r2SCAN meta-GGA predicts that intermetallic Sc6NiIn2 in P-62m has a bare Drude plasma energy of 2.95 eV, an unscreened plasma energy (minimum over polarisation directions) of 1.56 eV, a lowest volume plasmon energy E_p of 13.09 eV, a −ε_1/ε_2 at 633 nm of 0.05, an α_s (opaque sample) of 49 % and a daylight transmittance of a 10 nm film of 34 %.

GGA-PBEsol predicts that ordered Cd0.25Hg0.75S in I-42m has a lowest Γ-point phonon frequency excluding acoustic modes (imaginary reported as negative) of 26.83 cm-1, a κ_l,avg (300 K) of 1.206 W/(m·K), a κ_ph(300 K) perpendicular to the c axis of 1.241 W/(m·K), a lattice thermal conductivity in the c direction at 300 K of 1.135 W/(m·K) and a Tr(κ_L)/3 at 300 K with zero isotopic mass variance of 1.212 W/(m·K).

r2SCAN meta-GGA predicts that A15 Mo3Ga in Pm-3n has an average Bader charge of Mo of 0.10 e and an average Bader charge of Ga of -0.29 e.

GGA-PBEsol predicts that copper thallium aluminum sulfide (Cu2TlAlS4) in I-4 has a shear modulus (VRH average) of 27.70 GPa, an aggregate Young's modulus Y (VRH) of 74.22 GPa, an elastic stiffness constant C11 of 100.4 GPa, an elastic stiffness constant C12 of 65.24 GPa, an elastic stiffness constant C13 of 66.06 GPa and an elastic stiffness constant C33 of 98.27 GPa.

r2SCAN with spin–orbit coupling gives CoNiPdPt in I-4m2 a μ_orb of Pt (spins ∥ a) of 0.130 μ_B.

r2SCAN meta-GGA predicts that lithium chromium titanium selenide (Li3Cr2TiSe6) in C2/m has a magnetic moment of 0.58 μB/atom.

r2SCAN meta-GGA predicts that intermetallic BaPtSn3 in I4mm has a lowest Γ-point phonon frequency excluding acoustic modes (imaginary reported as negative) of 63.79 cm-1.

r2SCAN+rVV10 gives DySI in Pmmn a bulk modulus K of 22 GPa.

PET-MAD-S 1.6 (machine-learned potential) gives ZnS in P3m1 a lowest Γ-point phonon frequency excluding acoustic modes (imaginary reported as negative) of 27.33 cm-1.

r2SCAN meta-GGA gives Sc2SeSF2 in Pmm2 (periodic 3/3 multilayer) a hole effective mass (harmonic mean over directions) of 0.525 m_0.

r2SCAN meta-GGA predicts that intermetallic Ga6AlSn in P4/mmm has a plasma energy ħω_p of 10.15 eV, an RMS Fermi velocity of 14.6 ×10⁵ m/s, a product of resistivity and mean free path of 7.24 ×10⁻¹⁶ Ω m², a lowest plasma frequency ω_p of 8.92 eV, a largest principal value of ω_p of 10.71 eV and a product of bulk resistivity and mean free path (ρ_0λ) along the optimal axis of 6.56 ×10⁻¹⁶ Ω m².

GGA-PBEsol predicts that barium calcium oxide (Ba3Ca4O7) in Immm (remark: without LO-TO splitting) has a highest optical phonon frequency at Γ of 496 cm-1.

r2SCAN meta-GGA gives platinum bismuth antimonide (Pt7BiSb2) in I4/mmm an EFG V_zz (Bi) of 28.3 ×10²¹ V/m², a η_Q(Bi) of 0.00, an absolute value of the nuclear quadrupole coupling constant of bismuth of 289 MHz, a frequency of the uppermost Bi NQR line of 48.1 MHz, an EFG V_zz (Sb) of -4.67 ×10²¹ V/m² and a η_Q(Sb) of 0.00.

r2SCAN+rVV10 with HSE06 band edges gives a F dopant on a Se site in 2H ε-gallium selenide (2g site at (0, 0, 0.35)) an unpaired-spin count for q = +1 of 0.00, an unpaired-spin count for q = 0 of 1 and an unpaired-spin count for q = -1 of 0.00.

r2SCAN meta-GGA predicts that Np-237 Moessbauer spectrometry of neptunium plutonium nitride (Np6PuN12) in R-3 has a δ(Np) relative to NpAl2 of -28 mm/s.

r2SCAN meta-GGA predicts that barium lutetium oxide (Ba2Lu2O5) in P4/mmm has an elastic stiffness constant C13 of 61.34 GPa, an elastic stiffness constant C33 of 135.3 GPa, an elastic stiffness constant C44 of 41.86 GPa and a Poisson's ratio from the Hill-averaged bulk and shear moduli of 0.363.

PET-OMat-S (machine-learned potential) predicts that lanthanum iron carbide (LaFe2C2) in I4/mmm has a lowest Γ-point phonon frequency excluding acoustic modes (imaginary reported as negative) of 96.07 cm-1.

HSE06 with spin–orbit coupling gives the GaP0.9375As0.0625/In0.3125Al0.5625Ga0.125P heterojunction, coherently strained to (001)-oriented AlP a conduction band lineup (In0.3125Al0.5625Ga0.125P measured from GaP0.9375As0.0625) of -0.339 eV, a valence band lineup (GaP0.9375As0.0625 measured from In0.3125Al0.5625Ga0.125P) of 0.230 eV, a computed bandgap of GaP0.9375As0.0625 of 2.148 eV and a computed bandgap of In0.3125Al0.5625Ga0.125P of 2.039 eV.

HSE06 hybrid DFT predicts that barium thallium niobium oxide (Ba2TlNbO6) in C2/m has a computed band gap of 3.62 eV.

DFT-LDA predicts that hafnium scandium cobalt antimonide (Hf3Sc3CoSb2) in P-62m has an atomic volume of 20.0 Å3/atom.

r2SCAN with HSE06 band edges predicts that Eu deposited on 3C-SiC(110) (remark: this method failed its lab check) has an E_c − E_F at the interface of 0.65 eV and an E_F − E_v at the interface of 1.57 eV.

rMS-RPBEl predicts that Mg3Zn3S2Se2Te2 in P1 (remark: doubtful: it includes the strain energy of another functional's geometry) has a ΔH_mix relative to Zn3SSeTe (Cm) and Mg3SSeTe (Cm) of 33.91 meV atom⁻¹.

HSE06 hybrid DFT gives BaMg2(PO4)2 in R-3 a computed smallest direct band-gap energy E_g,dir of 7.48 eV and a computed E_g^SOC of 7.46 eV.

r2SCAN meta-GGA gives cobalt boride (Co5B16) in Pmma a plasma energy ħω_p of 2.39 eV, an RMS Fermi velocity of 2.75 ×10⁵ m/s, a product of resistivity and mean free path of 25.2 ×10⁻¹⁶ Ω m², a lowest plasma frequency ω_p of 2.15 eV, a largest principal value of ω_p of 2.52 eV and a product of bulk resistivity and mean free path (ρ_0λ) along the optimal axis of 23.6 ×10⁻¹⁶ Ω m².

r2SCAN with spin–orbit coupling predicts that negative charge carriers (e⁻) in ordered CuGaTe0.5Se1.5 in C2 (remark: The undoped crystal's own electrons and holes change the coefficient by 10 μV/K or more up to 10¹⁸ per cm³ at 900 K, and the second set's often at heavier doping and lower temperature too. Those values hang on the gap, and on giving electrons and holes the same relaxation time. r2SCAN usually makes a gap too narrow. HSE06 gives these bands a gap of 1.22 eV) has a maximum power factor divided by relaxation time at 300 K of 1.0 ×10¹⁰ W/(m K² s), a maximum power factor divided by relaxation time at 600 K of 3.5 ×10¹⁰ W/(m K² s) and a maximum power factor divided by relaxation time at 900 K of 11 ×10¹⁰ W/(m K² s).

HSE06 hybrid DFT gives cubic hafnium oxide in Fm-3m a computed smallest direct band-gap energy E_g,dir of 5.41 eV, a computed E_g^SOC of 5.42 eV and a computed SOC-corrected minimum direct gap of 5.42 eV. In the lab, HfO2 (phase not stated) shows a smallest direct gap of 5.9 eV and a band gap of 5.8 eV (approximate).

r2SCAN meta-GGA gives Cu3CrTe2S2 in Cmm2 an EFG V_zz (Cr) of 1.21 ×10²¹ V/m², a η_Q(Cr) of 0.58, an absolute value of the nuclear quadrupole coupling constant of chromium of 4.40 MHz, a frequency of the uppermost Cr NQR line of 2.32 MHz, an EFG V_zz (Te) of -5.38 ×10²¹ V/m² and a η_Q(Te) of 0.15.

r2SCAN meta-GGA gives Zn6S5Se in C222 an a-axis lattice constant of 5.437 Å, a unit-cell edge length b of 16.29 Å and a c-axis length of 5.436 Å.

r2SCAN meta-GGA gives SrRhN in P42/mmc a plasma energy ħω_p of 5.19 eV, an RMS Fermi velocity of 7.25 ×10⁵ m/s, a product of resistivity and mean free path of 13.6 ×10⁻¹⁶ Ω m², a lowest plasma frequency ω_p of 1.84 eV, a largest principal value of ω_p of 6.22 eV and a product of bulk resistivity and mean free path (ρ_0λ) along the optimal axis of 9.58 ×10⁻¹⁶ Ω m².

r2SCAN+rVV10 with HSE06 band edges gives P-4m2 AlInAs2(100) [zincblende (110)] on F-43m InAs(110) (remark: not checked against measurements) a valence band lineup (AlInAs2 measured from InAs) of -0.24 eV and a conduction band lineup (AlInAs2 measured from InAs) of 0.86 eV.

r2SCAN+rVV10 predicts that C18H18N2O6 in P-1 has a DOS effective mass m_d* of the conduction band of 3.7 m_0, an effective density of states at the conduction band edge at 300 K of 1.8e+20 cm⁻³, a ΔE to next CB of 0.13 eV, a hole effective mass m_h* of 13 m_0, a m_dh* of 8.5 m_0 and a valence-band effective DOS at 300 K of 6.3e+20 cm⁻³.

r2SCAN with spin–orbit coupling gives electrons in TiSn7O16 in Immm a Seebeck coefficient S at T = 900 K and doping concentration 1e+18 cm⁻³ of -508 μV/K, a Seebeck coefficient S at T = 900 K and doping concentration 1e+19 cm⁻³ of -315 μV/K, a Seebeck coefficient S at T = 900 K and doping concentration 1e+20 cm⁻³ of -157 μV/K and a Seebeck coefficient S at T = 900 K and doping concentration 1e+21 cm⁻³ of -64 μV/K.